triclinic Mg$_{2}$ScCl$_{6}$ (P$\bar{1}$) by r2SCAN+rVV10 shifted to the HSE06 gap -> calculated onset energy in excess of the band gap E$_{g}$ 0.16 eV, threshold energy for direct absorption of 10 per micrometer 1.79 eV, η$_{max}$ of an ideal 0.5 μm thick solar cell (direct transitions only) 18.0 %
triclinic Ac$_{4}$Co$_{3}$FeO$_{12}$ (P$\bar{1}$) by r2SCAN+U shifted to the HSE06 gap -> calculated onset energy in excess of the band gap E$_{g}$ 0.48 eV, threshold energy for direct absorption of 10 per micrometer 2.36 eV, direct-transition absorption coefficient α(589 nm) 0.00 per μm, η$_{max}$ of an ideal 0.5 μm thick solar cell (direct transitions only) 12.1 %
monoclinic CsRbMoSe$_{4}$ (P2$_{1}$/m) by r2SCAN+rVV10 shifted to the HSE06 gap -> calculated onset energy in excess of the band gap E$_{g}$ 0.08 eV, threshold energy for direct absorption of 10 per micrometer 2.20 eV, direct-transition absorption coefficient α(589 nm) 5.0 per μm, η$_{max}$ of an ideal 0.5 μm thick solar cell (direct transitions only) 22.5 %
monoclinic NaSbI$_{4}$ (C2/m) by r2SCAN+rVV10 shifted to the HSE06 gap -> calculated onset energy in excess of the band gap E$_{g}$ 0.19 eV, threshold energy for direct absorption of 10 per micrometer 2.56 eV, direct-transition absorption coefficient α(589 nm) 0.00 per μm, η$_{max}$ of an ideal 0.5 μm thick solar cell (direct transitions only) 16.3 %
monoclinic K$_{2}$CeNpTe$_{4}$ (P2/m) by r2SCAN+rVV10 shifted to the HSE06 gap -> calculated onset energy in excess of the band gap E$_{g}$ 0.35 eV, threshold energy for direct absorption of 10 per micrometer 2.88 eV, direct-transition absorption coefficient α(589 nm) 0.11 per μm, η$_{max}$ of an ideal 0.5 μm thick solar cell (direct transitions only) 15.1 %
monoclinic Tl$_{3}$La$_{2}$BiS$_{6}$ (C2/m) by r2SCAN+rVV10 shifted to the HSE06 gap -> calculated onset energy in excess of the band gap E$_{g}$ 0.75 eV, threshold energy for direct absorption of 10 per micrometer 2.82 eV, direct-transition absorption coefficient α(589 nm) 0.00 per μm, η$_{max}$ of an ideal 0.5 μm thick solar cell (direct transitions only) 7.3 %
orthorhombic Ag$_{2}$TiGeO$_{5}$ (Cmc2$_{1}$) by r2SCAN shifted to the HSE06 gap -> calculated onset energy in excess of the band gap E$_{g}$ 0.43 eV, threshold energy for direct absorption of 10 per micrometer 3.93 eV, direct-transition absorption coefficient α(589 nm) 0.00 per μm, η$_{max}$ of an ideal 0.5 μm thick solar cell (direct transitions only) 8.3 %
IrZnSr2O6 (P-1) by r2SCAN shifted to the HSE06 gap -> calculated onset energy in excess of the band gap E$_{g}$ 0.38 eV, threshold energy for direct absorption of 10 per micrometer 2.38 eV, direct-transition absorption coefficient α(589 nm) 0.93 per μm, η$_{max}$ of an ideal 0.5 μm thick solar cell (direct transitions only) 15.9 %
CaGeP2 (C2/c) by r2SCAN shifted to the HSE06 gap -> calculated onset energy in excess of the band gap E$_{g}$ 0.33 eV, threshold energy for direct absorption of 10 per micrometer 2.29 eV, direct-transition absorption coefficient α(589 nm) 4.8 per μm, η$_{max}$ of an ideal 0.5 μm thick solar cell (direct transitions only) 22.6 %
rhombohedral Ac$_{2}$GeAt$_{2}$ (R$\bar{3}$m) by r2SCAN+rVV10 shifted to the HSE06 gap -> calculated onset energy in excess of the band gap E$_{g}$ 0.00 eV, threshold energy for direct absorption of 10 per micrometer 0.90 eV, direct-transition absorption coefficient α(589 nm) 18 per μm, η$_{max}$ of an ideal 0.5 μm thick solar cell (direct transitions only) 27.4 %
monoclinic Ba$_{2}$AcMoO$_{6}$ (P2$_{1}$/c) by r2SCAN+U shifted to the HSE06 gap -> calculated onset energy in excess of the band gap E$_{g}$ 0.58 eV, threshold energy for direct absorption of 10 per micrometer 1.99 eV, direct-transition absorption coefficient α(589 nm) 5.7 per μm, η$_{max}$ of an ideal 0.5 μm thick solar cell (direct transitions only) 9.1 %
hexagonal La$_{3}$TcO$_{6}$(BO$_{3}$) (P6$_{3}$) by r2SCAN shifted to the HSE06 gap -> calculated onset energy in excess of the band gap E$_{g}$ 0.07 eV, threshold energy for direct absorption of 10 per micrometer 4.30 eV, direct-transition absorption coefficient α(589 nm) 0.00 per μm, η$_{max}$ of an ideal 0.5 μm thick solar cell (direct transitions only) 7.1 %
monoclinic Co$_{5}$Mn$_{3}$O$_{16}$ (Cm) by r2SCAN+U shifted to the HSE06 gap -> calculated onset energy in excess of the band gap E$_{g}$ 0.05 eV, threshold energy for direct absorption of 10 per micrometer 2.36 eV, direct-transition absorption coefficient α(589 nm) 0.00 per μm, η$_{max}$ of an ideal 0.5 μm thick solar cell (direct transitions only) 18.5 %
TlCuHfS3 (Cmcm) by r2SCAN shifted to the HSE06 gap -> calculated onset energy in excess of the band gap E$_{g}$ 0.16 eV, threshold energy for direct absorption of 10 per micrometer 2.94 eV, direct-transition absorption coefficient α(589 nm) 2.6 per μm, η$_{max}$ of an ideal 0.5 μm thick solar cell (direct transitions only) 21.9 %
orthorhombic CaPdO$_{3}$ (Cmcm) by r2SCAN shifted to the HSE06 gap -> calculated onset energy in excess of the band gap E$_{g}$ 0.29 eV, threshold energy for direct absorption of 10 per micrometer 3.05 eV, direct-transition absorption coefficient α(589 nm) 0.00 per μm, η$_{max}$ of an ideal 0.5 μm thick solar cell (direct transitions only) 6.9 %
monoclinic ordered Cs$_{1.5}$Rb$_{0.5}$CuP (Pm) by r2SCAN+rVV10 shifted to the HSE06 gap -> calculated onset energy in excess of the band gap E$_{g}$ 0.32 eV, threshold energy for direct absorption of 10 per micrometer 2.38 eV, direct-transition absorption coefficient α(589 nm) 3.0 per μm, η$_{max}$ of an ideal 0.5 μm thick solar cell (direct transitions only) 21.1 %